We ran MACE-MPA-0+D3(BJ) (machine-learned potential) on diopside (CaMgSi2O6) (space group C2/c) and found that its volume of the conventional unit cell (Z = 4) is 443.7 Å³.

When CsGaS2 (space group R-3m, No. 166) is calculated with PET-MAD-S 1.6 (machine-learned potential), the conventional cell volume (hexagonal axes, 12 atoms) is 287.3 Å³ and the volume per atom is 23.94 Å³.

When Ge5MgSe4Te2 (space group Pmm2, No. 25) is calculated with r²SCAN, the cell volume V is 292.1 Å³ and the number of atoms in the cell is 12.

We ran r²SCAN on Gd2Si2O7 (space group C2/m, No. 12) and found that its unit cell volume is 296.2 Å³ and its number of atoms in the cell is 22.

We ran r2SCAN+D3(BJ) on TlGaSSe (space group R3m, No. 160) and found that its volume of the unit cell (hexagonal axes) is 615.0 Å³ and its number of atoms in the cell is 24.

We ran r²SCAN on Na15CaIn4O9F11 (space group Pm, No. 6) and found that its unit cell volume is 492.4 Å³ and its number of atoms in the cell is 40.

We ran r2SCAN+D4 on Na3MoO4Cl (space group P4/nmm, No. 129) and found that its volume of the conventional unit cell is 291.8 Å³ and its number of formula units Z is 2.

We ran PBE on Zr3Ta3Sb4 (space group Amm2, No. 38) and found that its unit-cell volume is 426.2 Å³ and its number of atoms in the cell is 20.

We ran r²SCAN on InGa2Al2Sb5 (space group C2, No. 5) and found that its cell volume V is 604.8 Å³ and its number of formula units Z is 2.

When SnPTe3 (space group P21/m, No. 11) is calculated with PBEsol, the cell volume is 290.7 Å³, the number of formula units Z is 2 and the volume per atom is 29.07 Å³.

When Cd2Hg3S2Te3 (space group Cm, No. 8) is calculated with PBEsol, the conventional cell volume is 607.8 Å³ and the number of formula units Z is 2.

When BaAu5In (space group I-4m2, No. 119) is calculated with r²SCAN, the conventional cell volume is 302.7 Å³ and the number of atoms in the cell is 14.